Compound & Space group & Functional & Largest spin moment within a sphere [μB] \\
\hline
K3NaFeCl6 & C2/m & r2SCAN+U+rVV10 & 3.62 \\